First-principles data

r2SCAN + spin-orbit coupling gives magnesium telluride (Pm-3n) a r2SCAN gap with the coupling of 2.71 eV. Measurements on MgTe (phase not stated) find a band gap of 3.49 eV.